Simulation summary

## ordered Mg0.5Zn0.5Se (space group R3m)
DFT (PBEsol) results
static dielectric constant ε0: 9

## ordered inverse spinel Mg2SnO4 (space group P4_122)
r2SCAN meta-GGA results
B/G: 1.96
longitudinal elastic wave velocity (vl): 7.20 km/s
transverse sound velocity: 3.97 km/s
average acoustic velocity: 4.43 km/s
Debye characteristic temperature: 583 K
lower limit of lattice thermal conductivity: 1.7 W m⁻¹ K⁻¹
observed: Mg2SnO4 (spinel, Fd-3m): longitudinal speed of sound 6.83 km/s (polycrystal), transverse speed of sound 3.91 km/s (polycrystal)

## Ta4W intermetallic (space group R-3m), -3% uniaxial strain along [11-20]
EAM (force field) results
mean atomic volume: 17 Å3/atom

## aragonite-type SrCO3
r2SCAN meta-GGA results
pressure coefficient of the band gap dE_g/dP: -1.1 meV/GPa
computed band gap volume deformation potential: 0.07 eV
computed rate of change of the minimum vertical gap with the natural logarithm of volume: -0.07 eV
B: 62.0 GPa
observed: bulk modulus 58 GPa (strontianite, diamond-anvil direct volume measurement)

## potassium samarium terbium telluride K3SmTb2Te6 (space group C2/m)
HSE06 hybrid DFT results
remark: 4f levels left out
computed bandgap energy: 1.9 eV

## HgSb2S4 (space group C2/m)
r2SCAN+rVV10 results
shortest Hg–S distance: 2.35 Å
shortest Sb–S distance: 2.47 Å

## lanthanum gold silicide LaAu3Si2 (space group C2/m)
r2SCAN meta-GGA results
heat of formation: -0.6 eV per atom

## Ac2O2(SO4) (space group C2/c)
r2SCAN shifted to the HSE06 gap results
RI (589 nm, ⊥ bc plane): 1.83
c-axis refractive index at 589 nm: 1.85
b-axis refractive index at 589 nm: 1.85

## scheelite-type ZrSiO4, Si_i center
r2SCAN with HSE06 band edges results
remark: further charges may be stable
no-phonon line energy for hole trapping by the defect in charge state +2: 3.96 eV
Franck–Condon shift for hole capture at charge +2: 1.46 eV
average phonon energy for hole capture in charge state +2: 70 meV
lower bound on the electron–phonon coupling strength (Huang–Rhys S) for hole capture at defect charge +2: 21.0
classical hole capture barrier (q = +2): 1.06 eV
emission peak energy for radiative hole capture in charge state +2: 2.49 eV

## C7H5Br2NO2 (space group P-1), -1.5% uniaxial strain along [001]
MN12-SX results
computed bandgap energy: 3.7 eV

## Ti3AuAl2 (space group Cmmm), (001) surface, ending in 3 Ti over AuAl2
r2SCAN meta-GGA results
work function φ: 4.1 eV

## barium uranium cadmium oxide Ba2UCdO6 (space group Fm-3m)
HSE06 hybrid DFT results
remark: doubtful
hole eff. mass (directional harmonic avg.): 1.083 m_e

## Hf3Ti2In intermetallic (space group Cmmm), (010) surface plane, 13.2 Å film
r2SCAN+SOC results
computed bandgap energy: 0.0 eV

## C12H6N2O2S2 (space group P2_1/c), at 6 GPa
rSCAN results
hole eff. mass (directional harmonic avg.): 1.578 m_e

## ordered AlTa0.25Nb0.75O4 (space group P2)
HSE06 hybrid DFT results
computed minimum direct energy gap: 4.26 eV

## strontium phosphide Sr2P3 (space group P2_1/c)
r2SCAN+rVV10 results
heat of formation: -1.1 eV per atom